First-principles data

When 99Ru Mössbauer spectroscopy of RuMn$_4$Ti$_5$ in P4/mmm, #123 is calculated with r2SCAN meta-GGA, the Ru isomer shift δ (vs. Ru metal) is 0.07 mm/s, the e²qQ for Ru is 0.05 mm/s, the main component V$_{zz}$ of the EFG tensor at Ru is 0.59 ×10²¹ V/m² and the asymmetry parameter of the electric field gradient at Ru is 0.00.

We ran r2SCAN meta-GGA on 99Ru Mössbauer spectroscopy of RuRbCsO$_4$ in P2$_1$/m, #11 and found that its Ru isomer shift δ (vs. Ru metal) is 0.44 mm/s, its e²qQ for Ru is 0.03 mm/s, its main component V$_{zz}$ of the EFG tensor at Ru is 0.37 ×10²¹ V/m² and its asymmetry parameter of the electric field gradient at Ru is 0.80.